At the PET-OMAD-S+D3(BJ) (machine-learned potential) level, matlockite-type CaFCl shows a conventional cell volume of 96.53 Å³ and a number of atoms in the cell of 6.